compound & symmetry & case & theory & calculated E$_{gap}$ [eV] & measured \\
\hline
rock-salt CdS & Fm-3m & +1% uniaxial strain along [111] & PBE0 & 1.47 & unstrained CdS (P63mc): band gap = 2.42 eV (bulk) \\